Pa1 Rb1 S3 (Pnma)
functional: HSEsol
unit cell volume: 574.4 Å³
number of formula units Z: 4
volume per atom: 28.72 Å³

LiInO2 (P63/mmc)
functional: DFT-PBEsol
unit cell volume (Z = 2): 108.0 Å³

Ba1 Cu1 (R-3m)
functional: r2SCAN+rVV10
unit cell volume (hexagonal axes, Z = 6): 417.5 Å³
volume per atom: 34.79 Å³

antifluorite Na2Se (Fm-3m)
functional: DFT-r2SCAN
unit cell volume (12 atoms): 312.1 Å³

In1 Ir7 (Fm-3m)
functional: rVV10
unit cell volume (32 atoms): 499.9 Å³

Cr1 In3 O6 (R-3)
functional: r2SCAN+U+rVV10
unit cell volume (hexagonal axes): 727.8 Å³
number of atoms in the cell: 60

TiSiO4 (C2)
functional: SevenNet-l3i5 (machine-learned potential)
unit cell volume (Z = 4): 459.0 Å³
volume per atom: 19.13 Å³

Mn1 P1 Se3 (R-3)
functional: rev-vdW-DF2
remark: not the ground state
unit cell volume (hexagonal axes): 676.5 Å³
number of atoms in the cell: 30

B1 Ir1 (P6_3/mmc)
functional: DFT-PBE
unit cell volume: 42.24 Å³
number of atoms in the cell: 4
volume per atom: 10.56 Å³

Bi1 Br2 H1 (P6_3/mmc)
functional: rVV10
unit cell volume: 194.1 Å³
number of formula units Z: 2
volume per atom: 24.26 Å³

Br1 F1 Pb1 (P4/nmm)
functional: rev-vdW-DF2
unit cell volume (Z = 2): 133.9 Å³
volume per atom: 22.32 Å³

Hf1 Mg1 O6 Sc2 (R-3)
functional: PET-OMAD-S (machine-learned potential)
unit cell volume (hexagonal axes, Z = 3): 359.1 Å³

SrHN (Pnma)
functional: PET-MAD-S 1.6 (machine-learned potential)
unit cell volume: 166.0 Å³
number of atoms in the cell: 12

Co4 Cu3 Ni1 (Immm)
functional: SevenNet-l3i5 (machine-learned potential)
unit cell volume: 180.0 Å³
number of atoms in the cell: 16

antiperovskite Na3OCl
functional: PET-MAD-S 1.6 (machine-learned potential)
unit cell volume (5 atoms): 88.68 Å³

As5 B1 Ga4 (I-4m2)
functional: r2SCAN+D4
unit cell volume: 411.0 Å³
number of atoms in the cell: 20
volume per atom: 20.55 Å³